Calculated properties

crystal	symmetry	system	method	remark	result	expt.
KSrCoH6	F-43m	interstitial H, in equilibrium with the phases into which the crystal would decompose	r2SCAN with HSE06 band edges	-	formation energy with Fermi level at valence band top (charge +1) -1.47 eV; formation energy with Fermi level at valence band top (charge 0) 1.65 eV; formation energy with Fermi level at valence band top (charge -1) 5.21 eV	-
C-type ytterbium disilicate	-	-	DFT-r2SCAN	-	elastic constant (C46) 23.5 GPa	-
Sr3InN3 (strontium indium nitride)	P63/m, no. 176	-	DFT-r2SCAN	-	electronic permittivity 6.70; ionic permittivity 9.34; refractive index 2.59; birefringence 0.450; reflectance below the gap 0.196; electronic polarisability 22.4 Å³ per formula unit	-
β-beryllium iodide	-	-	SCAN	-	formation energy -0.64 eV/atom	BeI2 (phase not stated): formation enthalpy = -192.5 kJ/mol (298.15 K)
scandium niobate	C2/m, no. 12	-	DFT-r2SCAN	-	volume 13.7 Å³/atom	-
scheelite scandium vanadate	-	O vacancy, under the most favorable growth conditions for the defect	r2SCAN with HSE06 band edges	-	formation energy with Fermi level in mid gap 0.47 eV	-
Cu2Co3MnO8 (copper cobalt manganese oxide)	P4332, no. 212	-	DFT-HSE06	-	computed gap of one spin 3.71 eV	-
ZrSnS3Se	P3m1, no. 156	substitutional La on the Zr site (site 2 of 2), 1-in-6 replacement	r2SCAN+D3(BJ)	-	substitution energy 0.42 eV	-
Fm-3m Rh(100) on P-3m1 HfSe2(0001)	-	-	r2SCAN+rVV10	this method failed a lab check: work of separation	work of separation 1.45 J/m²	-
ordered PdNiSn0.5Ge0.5	C2/m, no. 12	-	SevenNet-0 (machine-learned potential)	without LO-TO splitting	highest zone-center phonon 247 cm-1	-
RuTaO5 (ruthenium tantalum oxide)	P2/c, no. 13	-	r2SCAN+rVV10	-	magnetic moment 0.00 μB/atom	-
ZrMo6S8	R-3	-	r2SCAN shifted to the HSE06 gap	-	computed onset above band gap 0.11 eV; onset of direct absorption at 10 per μm 0.81 eV; direct absorption at 589 nm 34 per μm; efficiency of an ideal solar cell 0.5 μm thick by direct absorption 19.4 %	-
Ba3SrFe2O9 (barium strontium iron oxide)	P-3m1, no. 164	-	r2SCAN+U	-	energy above hull 86 meV/atom; density 5.99 g/cm³	-
K2TlCeCl6 (potassium thallium cerium chloride)	P21/c, no. 14	-	r2SCAN+U	-	other spins edge below the valence band top 1.49 eV; other spins edge above the conduction band bottom 0.83 eV	-
Ti7MoN8 (titanium molybdenum nitride)	Cmmm, no. 65	-	DFT-r2SCAN	-	density 5.90 g/cm³; cohesive energy 6.53 eV/atom; states at Fermi level 0.378 per eV per atom	-
K3VO3S	P21/m, no. 11	n-type carriers	r2SCAN + spin-orbit coupling	The electrons are so heavy that they may hop rather than move in bands, which the calculation assumes	Seebeck coefficient at 600 K (doping 1e+18 per cm³) -807 μV/K; Seebeck coefficient at 600 K (doping 1e+19 per cm³) -609 μV/K; Seebeck coefficient at 600 K (doping 1e+20 per cm³) -410 μV/K; Seebeck coefficient at 600 K (doping 1e+21 per cm³) -211 μV/K	-
Pd2Au	C2/c	-	DFT-r2SCAN	-	electron-phonon coupling constant λ 0.403; electrons' mean free path at 300 K 9.444 nm	-
diplatinum silicide	Fm-3m, no. 225	-	DFT (LDA)	-	density of states within about 0.2 eV of the Fermi level 0.557 states/eV per atom; mean Fermi velocity 5.057 10⁵ m/s	-
intermetallic Fe3Pd5	Cmmm, no. 65	-	DFT-r2SCAN	metallic, and in good metals electrons carry most of the heat	bulk over shear modulus 2.74; longitudinal sound speed 5.09 km/s; transverse sound speed 2.52 km/s; mean sound speed 2.83 km/s; Debye temperature 349 K; minimum lattice thermal conductivity 0.97 W/(m K)	-
intermetallic La2MgAu4Ga3	P-4m2, no. 115	-	DFT-r2SCAN	-	volume 21.3 Å³/atom	-
terbium iron garnet (Tb3Fe5O12)	-	-	vdW-DF2	-	elastic constant C33 225 GPa; elastic constant C44 64.6 GPa; elastic constant C66 64.6 GPa	-
Y2CoIrB2N2	P-4m2, no. 115	-	DFT-r2SCAN	-	plasma frequency 3.01 eV; rms Fermi velocity 4.75 ×10⁵ m/s; resistivity times mean free path 27.4 ×10⁻¹⁶ Ω m²; lowest plasma frequency 2.80 eV; highest plasma frequency 3.11 eV; resistivity times mean free path along best axis 24.1 ×10⁻¹⁶ Ω m²	-
UOs4B4 (uranium osmium boride)	I41/acd, no. 142	-	DFT-r2SCAN	-	states at Fermi level with spin-orbit coupling 0.27 per eV per atom	-
Cu2ZnTiS4	I-42m	-	DFT-r2SCAN	-	highest phonon frequency 440 cm-1; highest longitudinal phonon frequency at gamma 440 cm-1; mean phonon frequency 212 cm-1; Debye temperature of the mean phonon frequency 406 K; widest phonon gap 73 cm-1; zero point energy 39.4 meV/atom	-
intermetallic Pd3Zn5	Cmmm, no. 65	-	DFT-r2SCAN	-	unscreened plasma energy of free electrons 6.31 eV; least unscreened plasma energy over polarisations 5.28 eV; lowest plasmon 12.06 eV; plasmonic quality −ε1/ε2 at 633 nm 0.96; sunlight absorbed by an opaque piece 30 %; daylight through a 10 nm film 41 %	-
ordered Cd0.5Zn0.5Te	Cm, no. 8	substitutional Li on the Cd site, 2a site at x = 0.24, y = 0, z = 0.74, growth conditions giving the lowest defect formation energy	r2SCAN+rVV10 with HSE06 band edges	-	formation energy with Fermi level at valence band top (charge +1) 1.30 eV; formation energy with Fermi level at valence band top (charge 0) 0.82 eV; formation energy with Fermi level at valence band top (charge -1) 0.86 eV	-
K2ThSeS2	C2/m, no. 12	temp. 300 K	r2SCAN+rVV10	-	lattice thermal conductivity (a) 2.0 W/(m K); lattice thermal conductivity (b) 1.7 W/(m K); lattice thermal conductivity (c) 1.2 W/(m K)	-
LaAlSi2	P-3m1	Al and Si on each other's sites, charge: 0	DFT-r2SCAN	-	energy to exchange two nearby atoms 1.08 eV	-
intermetallic InAuNiSn	P3m1, no. 156	-	WC	-	formation energy -0.12 eV/atom	-
In5Ga2As3P4	R3m, no. 160	-	vdW-DF3-opt2	doubtful: it includes the strain energy of another functional's geometry	formation energy -0.21 eV/atom	-
Pd4BiSb (palladium bismuth antimonide)	C2/m, no. 12	-	DFT-r2SCAN	-	computed band gap 0.00 eV	-
TlMnAs3S6	P31c, no. 159	(11-20) facet, terminated by S over As (out of AsS) and S, from the bulk band edges	DFT-r2SCAN	-	surface ionization energy 6.03 eV	-